Simulation summary

(110) Sn6SiO8 surface (F-43m, #216) | the study of adsorption in HSE06+D4 (starting from r2SCAN's structures) (remark: at this coverage) | adsorption energy of OH by HSE06+D4: 0.62 eV